Computed values

| Compound | Symmetry | System | Functional | ΔH_f [eV atom⁻¹] | experimental value |
|---|---|---|---|---|---|
| tetragonal WBaO₄ | - | - | DFT (r2SCAN) | -2.88 | formation enthalpy -1703 kJ/mol (298 K) |
| Al₂ScSbTe₆ | Pm | - | r2SCAN+D3 | -0.62 | - |
| Li2Si6O13 | P-1 | - | r2SCAN+rVV10 | -2.93 | - |
| Pd₃Cs₂S₄ | Fmmm | - | DFT (r2SCAN) | -0.90 | - |
| Al₄RhLa | Pmma | ISPIN = 1 | DFT (r2SCAN) | -0.73 | - |
| Cr₁₁RbO₁₇ | R3m | - | PBE+U | -2.19 | - |
| RuO₄Se | C2/m | - | HSE06+D3 | -0.82 | - |
| YB₂C | Pmma | - | DFT (r2SCAN) | -0.54 | - |
| ThPbF₆ | P2₁/m | - | r2SCAN+rVV10 | -3.80 | - |
| Ru₂Cu₂NbTaTi₂ | Pmm2 | 2/2 superlattice | DFT-PBEsol | -0.23 | - |
| RbICl | I4/mmm | - | r2SCAN+rVV10 | -1.51 | - |
| Li₇SbTe₂ | I4/mmm | - | r2SCAN+rVV10 | -0.98 | - |